Calculated properties

formula; symmetry; system; theory; result
monoclinic CaK2Se4Th; P2/m; 300 K; r2SCAN+rVV10; "lattice contribution to the thermal conductivity along a within one grain of size 100 nm 1.8 W/(m K); lattice thermal conductivity along the b axis within a single 100 nm grain 3.0 W/(m K); κL along c in a single 100 nm grain 1.3 W/(m K)"
triclinic O24P6V4Zn; P-1; -; r2SCAN+U shifted to the HSE06 gap; "direct-transition absorption onset at α = 1 × 10⁴ cm⁻¹ 2.81 eV; calculated excess of the optical onset over the energy gap 0.08 eV; direct-transition absorption onset at α = 10 × 10⁴ cm⁻¹ 3.06 eV; direct contribution to the absorption coefficient at 589 nm 0.00 per μm; maximum theoretical PV efficiency for a 0.5-micrometer-thick absorber (direct absorption only) 6.5 %"